{"formula": "Re₃Si", "sg": "Pm-3n", "xc": "HSE06", "remark": "without LO-TO splitting", "highest-frequency Γ mode without LO–TO splitting [cm-1]": 305}
{"formula": "Na6CeO5", "sg": "I4mm", "xc": "r²SCAN", "5d-projected electron count per Ce site in the occupied bands": 1.6, "barycentre of the filled part of the Ce 5d band referenced to the valence band edge Ev [eV]": -1.87, "4f-projected electron count per Ce site in the occupied bands": 0.9, "barycentre of the filled part of the Ce 4f band referenced to the valence band edge Ev [eV]": -0.75, "2p-projected electron count per O site in the occupied bands": 5.1, "barycentre of the filled part of the O 2p band referenced to the valence band edge Ev [eV]": -1.03}
{"formula": "K₂TcBrCl₅", "sg": "I4mm", "xc": "r²SCAN+rVV10", "first-neighbor distance r(Tc–Cl) [Å]": 2.36, "first-neighbor distance r(Tc–Br) [Å]": 2.50, "first-neighbor distance r(K–Br) [Å]": 3.46}
{"formula": "Ag₂Zr(SeO₃)₂F₂ (131)", "sg": "Cmce", "case": "terminated by F over SeO₂, from the bulk band edges", "xc": "HSE06", "surface EA [eV]": 3.3}
{"formula": "Sc₄Hf₃O₁₂", "sg": "P-1", "xc": "r²SCAN", "formation energy from the elements [eV per atom]": -3.8}
{"formula": "CaLa₃Mn₄O₁₀", "sg": "Pc", "xc": "HSE06", "calculated minimum vertical gap between the valence and conduction bands [eV]": 2.01}
{"formula": "X1-Lu₂SiO₅", "case": "lutetium-site magnesium, site 4e at 0.03 0.12 0.23", "xc": "r²SCAN with HSE06 band edges", "remark": "further charges may be stable", "ZPL position for electron capture by a center of charge 0 [eV]": 5.37, "dFC (electron capture, initial charge state 0) [eV]": 1.50, "average vibrational quantum for electron capture by a centre of charge 0 [meV]": 48, "lower-bound estimate of the Huang–Rhys parameter S for electron trapping in charge state 0": 30.9, "classical ΔEb for nonradiative electron capture at charge 0 [eV]": 2.50, "Eem (radiative e⁻ capture, initial charge 0) [eV]": 3.87}
{"formula": "Tl2MnSnSe4", "sg": "I-42m", "xc": "HSE06", "calculated minimum vertical gap between the valence and conduction bands [eV]": 1.04, "calculated E_gap with SO coupling [eV]": 0.84}
{"formula": "AgCr₄SnSe₈", "sg": "F-43m", "xc": "r²SCAN", "phonon free energy Fph(50 K) [meV/atom]": 29, "phonon free energy Fph(100 K) [meV/atom]": 25, "phonon free energy Fph(200 K) [meV/atom]": 5, "phonon free energy Fph(298 K) [meV/atom]": -26, "phonon free energy Fph(600 K) [meV/atom]": -165, "phonon free energy Fph(1000 K) [meV/atom]": -408}
{"formula": "HfTiV₂Ge₂", "sg": "I4mm", "xc": "r²SCAN", "elastic shear modulus [GPa]": 77.0, "Young modulus [GPa]": 196, "Poisson's ratio σ": 0.27, "ρ_calc [g/cc]": 8.24, "bulk modulus (K) [GPa]": 141, "universal anisotropy factor AU": 2.7}
{"formula": "ZrScZn4", "sg": "P63mc", "case": "on the lattice of ScAgZn4", "xc": "LDA", "mean density of states in a window of roughly ±0.4 eV centred on EF [states/eV per atom]": 0.971}
{"formula": "SrGa₂B₂O₇ (110)", "sg": "Cmcm", "case": "terminated by O over GaO₂, from the bulk band edges", "xc": "HSE06", "surface EA [eV]": 1.8}
{"formula": "film of CdTe (100) [F-43m] on KBr (100) [Fm-3m]", "xc": "r²SCAN+rVV10 with HSE06 band edges", "valence band offset Ev(CdTe) − Ev(KBr) [eV]": 2.51, "conduction band offset Ec(CdTe) − Ec(KBr) [eV]": -1.71}
{"formula": "ordered Pd₂Ge₀.₅Si₀.₅", "sg": "P4/mmm", "xc": "HSE06", "K0 [GPa]": 159}
{"formula": "A15 V₃Ni", "case": "dilute-limit Mg incorporation", "xc": "r²SCAN", "remark": "it replaces V", "ΔH_sol at saturation [eV]": 1.28, "change in volume on solute incorporation [Å³ per solute atom]": 3.2}
{"formula": "fct FePt", "xc": "HSE12s", "lowest optical-branch frequency at the BZ center (negative for an imaginary mode) [cm-1]": 155.3}